- orthorhombic ScKP2S6 in Fdd2, no. 43: r2SCAN+rVV10 principal EFG component V_zz at the K site -0.95 ×10²¹ V/m², K-site field-gradient asymmetry parameter 0.20, abs(C_Q) for K 1.39 MHz, highest ν_NQR(K) 0.700 MHz, principal EFG component V_zz at the Sc site -0.94 ×10²¹ V/m², Sc-site field-gradient asymmetry parameter 0.96
- A15 Mo3Ge in Pm-3n, (111) surface: r2SCAN WF 4.1 eV
- hexagonal AlHf3B8 in P6/mmm, no. 191: r2SCAN second-order elastic constant C11 610 GPa, second-order elastic constant C12 56.5 GPa, second-order elastic constant C13 88.4 GPa, second-order elastic constant C33 434 GPa, second-order elastic constant C44 92.6 GPa
- tetragonal Zn2Gd2SbAsO2 in P4mm, no. 99: HSE06 calculated lowest direct bandgap 1.23 eV, calculated E_g^SOC 1.03 eV